Simulation summary

## R-3m Bi2Se3(0001) on P63/mmc BN(0001)
r²SCAN+rVV10 results
W_sep: 0.274 J m⁻²
minimum atom–atom distance between film and substrate: 3.59 Å
dipole potential step across the interface: 0.244 eV

## F-43m InP(110) covered by Fd-3m MgRh2O4(110)
r²SCAN+rVV10 results
W_sep: 2.55 J m⁻²
minimum atom–atom distance between film and substrate: 1.63 Å
dipole potential step across the interface: -0.383 eV

## P42/mnm FeF2(110) on Cmcm InI(010)
r²SCAN+rVV10 results
W_sep: 0.44 J m⁻²
minimum atom–atom distance between film and substrate: 2.41 Å
dipole potential step across the interface: 0.45 eV

## R-3c LaAlO3(0001) covered by R-3 CaSnO3(0001)
r²SCAN+rVV10 results
W_sep: 1.41 J m⁻²
minimum atom–atom distance between film and substrate: 2.19 Å
dipole potential step across the interface: -2.28 eV